Computed values

crystal & space group & theory & result \\
\hline
Sr$_{2}$La$_{4}$As$_{3}$O$_{2}$ & #139 & r2SCAN+rVV10 & elastic tensor component C$_{11}$ 122 GPa; elastic tensor component C$_{12}$ 54.8 GPa; elastic tensor component C$_{13}$ 35.5 GPa; elastic tensor component C$_{33}$ 126 GPa; elastic tensor component C$_{44}$ 31.9 GPa; elastic tensor component C$_{66}$ 38.2 GPa \\
Ca$_{5}$Au$_{2}$ & #15 & r2SCAN meta-GGA & elastic tensor component C$_{44}$ 19.3 GPa; elastic tensor component C$_{55}$ 18.3 GPa; elastic tensor component C$_{66}$ 5.9 GPa; elastic tensor component C$_{15}$ -0.9 GPa; elastic tensor component C$_{25}$ -0.9 GPa; elastic tensor component C$_{35}$ -0.7 GPa \\